Simulation summary

compound, symmetry, system, method, H adsorption energy (RPA) [eV], ΔE_ads of CO at the RPA level [eV], E_ads(H) − E_ads(CO) (RPA) [eV]
trigonal Cr2Mn3Ga, P-3m1, "(11-20) facet, sites: 1", "RPA, on RPBE's structures", -0.54, -0.66, 0.12